Computed values

With r2SCAN, we obtain for ZnTeO4 (Cmmm) a computed band-gap energy of 0.94 eV.
Calculations on TlHoTe2 (R-3m) with HSE06 (remark: 4f levels left out) yield a computed direct band gap of 1.97 eV, a computed E_gap with SO coupling of 0.83 eV and a computed SOC-corrected minimum direct gap of 1.76 eV.
Calculations on NaCaLuH6 (P-6) ((11-20) in-plane biaxial strain of +1.6%) with BEEF-vdW yield a computed smallest direct gap of 3.876 eV.
Calculations on Y3AgCd3Ga2 (P-62m) with r2SCAN yield a n(Y 4d) per atom summed over filled states of 2.2, a centroid of the occupied Y 4d PDOS (EF = 0) of -1.74 eV, a n(Ag 4d) per atom summed over filled states of 9.8, a centroid of the occupied Ag 4d PDOS (EF = 0) of -5.15 eV, a n(Cd 4d) per atom summed over filled states of 9.9 and a centroid of the occupied Cd 4d PDOS (EF = 0) of -8.97 eV.